Simulation summary

When Rh2In3 in #164 is calculated with hybrid DFT (HSE06), the enthalpy of formation is -0.5 eV per atom. When HfCu6Zn5 in Cmmm is calculated with DFT (r2SCAN), the V/N is 13 Å3/atom. When Pd3Ag5 in #65 is calculated with DFT (r2SCAN), the ρλ along the worst axis is 11.8 ×10⁻¹⁶ Ω m². When Va_Cs in CsK2Sb in #225 (defect formation energy minimized over growth conditions) is calculated with r2SCAN+rVV10 with HSE06 band edges (remark: further charges may be stable), the ΔE_f(q = -1) with the Fermi energy at the VBM is 0.49 eV. We ran r2SCAN with HSE06 band edges on P on Si's site in SrMgSi in Pnma (in the growth that favours it most) and found that its formation energy for E_F in the middle of the band gap is 0.31 eV. When SiTe in #36 is calculated with HSE06 + spin-orbit coupling, the σ_a/τ (undoped, 600 K) is 0.00083 ×10¹⁸ per Ω m s, the σ_a/τ (undoped, 900 K) is 0.029 ×10¹⁸ per Ω m s, the intrinsic electrical conductivity in the b direction divided by the relaxation time at 600 K is 0.00096 ×10¹⁸ per Ω m s, the intrinsic electrical conductivity in the b direction divided by the relaxation time at 900 K is 0.031 ×10¹⁸ per Ω m s, the σ_cc/τ at zero doping and T = 600 K is 0.0026 ×10¹⁸ per Ω m s and the σ_cc/τ at zero doping and T = 900 K is 0.094 ×10¹⁸ per Ω m s. When BaTiSiO5 in C2/c is calculated with DFT (r2SCAN), the n(O 2p) per atom summed over filled states is 5.1 and the occupied O 2p band center relative to the valence band maximum is -2.25 eV. We ran DFT (r2SCAN) on La8Rh2C in #12 and found that its avg. Bader vol. (La) is 32.3 Å³, its avg. Bader vol. (Rh) is 31.9 Å³ and its avg. Bader vol. (C) is 18.9 Å³. When Y5IrZn4 in #123 is calculated with DFT (r2SCAN) (remark: metallic, and in good metals electrons carry most of the heat), the K/μ is 1.99, the longitudinal speed of sound is 4.30 km s⁻¹, the transverse sound velocity is 2.36 km s⁻¹, the Debye-averaged speed of sound is 2.63 km s⁻¹, the Debye temperature θ_D is 279 K and the amorphous limit of the lattice thermal conductivity is 0.64 W/m·K. We ran hybrid DFT (HSE06) on C17H16ClNO in P21 and found that its theoretical band gap is 3.9 eV. When NiPO4 in Pnma is calculated with r2SCAN+U, the V/N is 10 Å3/atom. When WB2 in R-3m is calculated with DFT (r2SCAN) (remark: without LO-TO splitting), the highest phonon wavenumber at q = 0 (without LO–TO splitting) is 752 1/cm. When C16H19ClFN in #2 is calculated with r2SCAN+rVV10, the energy above the ground-state hull is 161 meV atom⁻¹, the cohesive energy is 4.76 eV per atom and the density is 1.33 g/cc. When Sc4Np4O11 in Pm is calculated with DFT (r2SCAN), the energy above the ground-state hull is 48 meV atom⁻¹, the cohesive energy is 6.92 eV per atom, the density is 8.38 g/cc and the spin-orbit-corrected formation energy per atom is -3.460 eV per atom. We ran DFT (r2SCAN) on H_i in Sc3ZrP4 in #221 and found that its binding energy for single-H insertion is -1.21 eV, its lattice volume expansion due to a single hydrogen interstitial is 1.6 Å³ and its net spin moment change of the simulation cell after inserting one hydrogen atom is 0.00 μB. When Cu3Rh3S8 in #166 is calculated with DFT (r2SCAN), the real part of the dielectric function at 633 nm is 7.9 and the imaginary dielectric function ε_2(633 nm) is 11. We ran DFT (r2SCAN) on BaGd2Se6 in #71 and found that its magnetic moment is 0.0 μ_B/atom. We ran DFT (r2SCAN) on HfBe2 in P6/mmm and found that its C11 is 262 GPa, its C12 is 35.1 GPa, its C13 is 90.2 GPa, its C33 is 229 GPa and its C44 is 142 GPa. We ran DFT (r2SCAN) on Nb2AuGa in #123 and found that its CIELAB lightness L* is 78, its CIELAB a* is 0.00, its CIE b* is 4 and its chroma in the CIE L*a*b* colour space is 4. We ran DFT (r2SCAN) on IrCu2Zn6 in #164 and found that its C11 is 233 GPa, its C12 is 102 GPa, its C13 is 69.9 GPa, its C33 is 219 GPa, its C44 is 23.9 GPa and its C14 is 30.8 GPa. When RhCu8 in #139 is calculated with DFT (r2SCAN) (remark: metallic, and in good metals electrons carry most of the heat), the electronic contribution to the thermal conductivity at 300 K (Wiedemann–Franz law) is 160 W/m·K, the K/μ is 3.15, the longitudinal speed of sound is 5.09 km s⁻¹, the transverse sound velocity is 2.40 km s⁻¹, the Debye-averaged speed of sound is 2.71 km s⁻¹, the Debye temperature θ_D is 354 K and the amorphous limit of the lattice thermal conductivity is 1.1 W/m·K. We ran r2SCAN+rVV10 on Sr2PtHg in #38 and found that its bulk modulus K is 45 GPa. When O vacancy in MgTa2O6 in P42/mnm (site 8j at 0.3 0.3 0.32) is calculated with r2SCAN with HSE06 band edges (remark: further charges may be stable), the PL FWHM (300 K, hole capture, initial charge +1) is 0.68 eV. We ran r2SCAN + spin-orbit coupling on KBeScF6 in P21/m and found that its r2SCAN band gap with spin-orbit coupling is 6.81 eV. We ran r2SCAN+U on Fe2P5O16 in #13 and found that its Fe magnetic moment is 3.98 μB. When a (10-14)-oriented dolomite-type SrSn(BO3)2 surface is calculated with DFT (r2SCAN), the surface energy per unit area is 0.9 J m⁻². When Lu2Ge2O7 in #12 is calculated with DFT (r2SCAN), the average Bader charge of Lu is 2.27 e, the average Bader charge of Ge is 2.53 e and the average Bader charge of O is -1.37 e. We ran DFT (PBEsol) on ZrFeSi in #129 and found that its bulk modulus K is 160 GPa. When Ca2Pd3O8 in #12 is calculated with r2SCAN+rVV10, the enthalpy of formation is -1.5 eV per atom. We ran r2SCAN+rVV10 on Ba5GeN2 in #59 and found that its density is 5.53 g/cc, its energy relative to competing phases is 57 meV atom⁻¹ and its cohesive energy is 3.72 eV per atom. We ran DFT (r2SCAN) on LaCu2SnSb in #129 and found that its EFG tensor eigenvalue V_zz for La is 3.89 ×10²¹ V/m², its quadrupole asymmetry parameter for lanthanum is 0.00, its magnitude of the La quadrupole coupling constant is 19.4 MHz, its max. NQR freq. (La) is 4.15 MHz, its EFG tensor eigenvalue V_zz for Sn is -18.9 ×10²¹ V/m² and its quadrupole asymmetry parameter for tin is 0.00. We ran DFT (r2SCAN) on TiCuGaGe in P4/nmm and found that its n(Ga 4p) per atom summed over filled states is 2.1, its normalized first moment of the occupied Ga 4p projected density of states about E_F is -3.67 eV, its n(Ge 4s) per atom summed over filled states is 1.4, its normalized first moment of the occupied Ge 4s projected density of states about E_F is -8.96 eV, its n(Ge 4p) per atom summed over filled states is 3.1 and its normalized first moment of the occupied Ge 4p projected density of states about E_F is -3.47 eV.